Calculated properties

Calculations on CuF3 (R-3c) (at 300 K) with r²SCAN yield a phonon frequency below which 50% of the heat is carried of 90 cm-1 and a phonon frequency below which 90% of the heat is carried of 236 cm-1.

With r2SCAN+rVV10, we obtain for WV$_{3}$Se$_{8}$ (Cm) (at 300 K) a phonon frequency below which 50% of the heat is carried of 58 cm-1 and a phonon frequency below which 90% of the heat is carried of 103 cm-1.

With r²SCAN, we obtain for Al$_{3}$K$_{4}$Si$_{3}$O$_{12}$Cl sodalite (at 300 K) a phonon frequency below which 50% of the heat is carried of 50 cm-1 and a phonon frequency below which 90% of the heat is carried of 384 cm-1.

With r2SCAN+U, we obtain for SnNiLa$_{2}$O$_{6}$ (P2$_{1}$/c) (at 600 K) a phonon frequency below which 50% of the heat is carried of 51 cm-1 and a phonon frequency below which 90% of the heat is carried of 177 cm-1.

Calculations on Li2Ba2US5 (C2/m) (at 300 K) with r²SCAN yield a phonon frequency below which 50% of the heat is carried of 41 cm-1 and a phonon frequency below which 90% of the heat is carried of 97 cm-1.

Calculations on Sc$_{5}$Ge$_{4}$ (Pnma) (at 300 K) with r²SCAN yield a phonon frequency below which 50% of the heat is carried of 61 cm-1 and a phonon frequency below which 90% of the heat is carried of 138 cm-1.

With r²SCAN, we obtain for Cu2CdSiSe3S (Cm) (at 300 K) a phonon frequency below which 50% of the heat is carried of 28 cm-1 and a phonon frequency below which 90% of the heat is carried of 56 cm-1.

Calculations on chromium potassium sulfate (P-3) (at 300 K) with r2SCAN+U yield a phonon frequency below which 50% of the heat is carried of 66 cm-1 and a phonon frequency below which 90% of the heat is carried of 347 cm-1.

Calculations on BiZrO4 (P-1) (at 600 K) with r²SCAN yield a phonon frequency below which 50% of the heat is carried of 47 cm-1 and a phonon frequency below which 90% of the heat is carried of 284 cm-1.

With r2SCAN+rVV10, we obtain for antifluorite potassium telluride (at 300 K) a phonon frequency below which 50% of the heat is carried of 34 cm-1 and a phonon frequency below which 90% of the heat is carried of 98 cm-1.

With r²SCAN, we obtain for pentaniobium trisilicide (I4/mcm) (at 600 K) a phonon frequency below which 50% of the heat is carried of 98 cm-1 and a phonon frequency below which 90% of the heat is carried of 175 cm-1.

Calculations on Pd$_{3}$MnO$_{8}$ (R-3m) (at 300 K) with r²SCAN yield a phonon frequency below which 50% of the heat is carried of 85 cm-1 and a phonon frequency below which 90% of the heat is carried of 219 cm-1.

With r2SCAN+U+rVV10, we obtain for MnRa$_{2}$Cl$_{6}$ (P2$_{1}$/c) (at 300 K) a phonon frequency below which 50% of the heat is carried of 22 cm-1 and a phonon frequency below which 90% of the heat is carried of 57 cm-1.

Calculations on Cd$_{2}$P$_{3}$Cl (C2/c) (at 300 K) with r²SCAN yield a phonon frequency below which 50% of the heat is carried of 34 cm-1 and a phonon frequency below which 90% of the heat is carried of 156 cm-1.

With r2SCAN+rVV10, we obtain for I2O5 (P21/c) (at 300 K) a phonon frequency below which 50% of the heat is carried of 44 cm-1 and a phonon frequency below which 90% of the heat is carried of 294 cm-1.

With r²SCAN, we obtain for Sc2O2S (P63/mmc) (at 600 K) a phonon frequency below which 50% of the heat is carried of 137 cm-1 and a phonon frequency below which 90% of the heat is carried of 294 cm-1.

With r²SCAN, we obtain for KSrVO4 (P212121) (at 600 K) a phonon frequency below which 50% of the heat is carried of 57 cm-1.

With r²SCAN, we obtain for barylite-2O Be$_{2}$BaSi$_{2}$O$_{7}$ (at 600 K) a phonon frequency below which 50% of the heat is carried of 128 cm-1 and a phonon frequency below which 90% of the heat is carried of 548 cm-1.

With r2SCAN+rVV10, we obtain for Th3P4-type Th$_{3}$Sb$_{4}$ (at 300 K) a phonon frequency below which 50% of the heat is carried of 45 cm-1 and a phonon frequency below which 90% of the heat is carried of 89 cm-1.

With r²SCAN, we obtain for Ti2SrBaN4 (P4mm) (at T = 300 K) a phonon frequency below which 50% of the heat is carried of 72 cm-1 and a phonon frequency below which 90% of the heat is carried of 449 cm-1.

Calculations on TlCoPaS3 (Cmcm) (at 300 K) with r²SCAN yield a phonon frequency below which 50% of the heat is carried of 67 cm-1 and a phonon frequency below which 90% of the heat is carried of 136 cm-1.

With r²SCAN, we obtain for Ho$_{3}$CeS$_{6}$ (P2$_{1}$/m) (at 300 K) a phonon frequency below which 50% of the heat is carried of 43 cm-1 and a phonon frequency below which 90% of the heat is carried of 100 cm-1.

Calculations on Ca2Bi2Se5 (P-3m1) (at 300 K) with r2SCAN+rVV10 yield a phonon frequency below which 50% of the heat is carried of 37 cm-1 and a phonon frequency below which 90% of the heat is carried of 113 cm-1.

With r2SCAN+U, we obtain for CrLi$_{2}$F$_{6}$ (P2$_{1}$/c) (at 300 K) a phonon frequency below which 50% of the heat is carried of 78 cm-1 and a phonon frequency below which 90% of the heat is carried of 219 cm-1.